DFT results

ScZrCoRu [P4mm]; r²SCAN; Sc 3d partial density of states at the Fermi level per eV per Sc atom 0.30; Zr 4d partial density of states at the Fermi level per eV per Zr atom 0.27; Co 3d partial density of states at the Fermi level per eV per Co atom 0.18; Ru 4d partial density of states at the Fermi level per eV per Ru atom 0.23